Li2MgSnGe2 (R3m) | PET-MAD-S 1.6 (machine-learned potential) | unit-cell volume (hexagonal axes): 379.8 Å³ | number of atoms in the cell: 18
CuCoB2O5 (P42/mcm) | r²SCAN+U | unit-cell volume (Z = 2): 228.1 Å³
BHSe (C2/m) | r²SCAN+rVV10 | unit-cell volume: 176.5 Å³ | number of formula units Z: 4
TaPt2 (Immm) | DFT-r2SCAN | unit-cell volume: 94.74 Å³ | number of atoms in the cell: 6 | volume per atom: 15.79 Å³
HfTaMo6 (Amm2) | DFT-r2SCAN | unit-cell volume: 262.2 Å³ | number of formula units Z: 2 | volume per atom: 16.39 Å³
NaHTe (P4/nmm) | SevenNet-l3i5+D3(BJ) (machine-learned potential) | unit-cell volume: 139.5 Å³ | number of atoms in the cell: 6 | volume per atom: 23.25 Å³
Cu16BeGa6ZrB8S32 (P-4) | r²SCANh | unit-cell volume (Z = 1): 1040 Å³ | volume per atom: 16.25 Å³
Na2HgGeSSe3 (Cm) | DFT-r2SCAN | unit-cell volume: 412.1 Å³ | number of atoms in the cell: 16
CoRhCl6 (R-3) | rMS-RPBEl | unit-cell volume (hexagonal axes): 526.8 Å³ | number of atoms in the cell: 24
BAl2N3 (Cc) | DFT-PBEsol | unit-cell volume (24 atoms): 210.9 Å³
Ca2Zn5Al (Cmcm) | DFT-r2SCAN | unit-cell volume (Z = 4): 633.0 Å³
1T-vanadium disulfide (P-3m1) | r²SCAN+rVV10 | unit-cell volume: 52.80 Å³ | number of formula units Z: 1
MgMnSe2 (P-4m2) | DFT-r2SCAN | unit-cell volume (4 atoms): 102.6 Å³ | volume per atom: 25.64 Å³
Zr4PtZn (C2/m) | PET-OMAD-S (machine-learned potential) | unit-cell volume: 234.3 Å³ | number of atoms in the cell: 12
strontium lutetium oxide (SrLu2O4) (Fd-3m) | DFT-r2SCAN | unit-cell volume (Z = 8): 887.0 Å³
Cr3Mo2WB6 (C2) | DFT-HSE06 | unit-cell volume: 220.5 Å³ | number of atoms in the cell: 24
RaSi2O3S2 (Cmc21) | r²SCAN+rVV10 | unit-cell volume (Z = 4): 690.2 Å³
KMgP (P4/nmm) | DFT-PBE | unit-cell volume (Z = 2): 151.8 Å³ | volume per atom: 25.30 Å³
Cs6Au2HCl3 (C2/m) | r²SCAN+rVV10 | unit-cell volume: 994.1 Å³ | number of atoms in the cell: 24 | volume per atom: 41.42 Å³
PdPtSi (I-4m2) | DFT-PBE | unit-cell volume (6 atoms): 94.26 Å³ | volume per atom: 15.71 Å³
cubic cesium lead bromide (Pm-3m) | PET-OMat-S (machine-learned potential) | unit-cell volume (Z = 1): 216.6 Å³
BaAl2TiO6 (P4/mmm) | SevenNet-l3i5 (machine-learned potential) | unit-cell volume (10 atoms): 104.7 Å³
LaGaOS2 (Pbcm) | DFT-HSE06 | unit-cell volume: 368.8 Å³ | number of atoms in the cell: 20
Mg2Ru3In (Cmmm) | DFT-r2SCAN | unit-cell volume: 185.7 Å³ | number of atoms in the cell: 12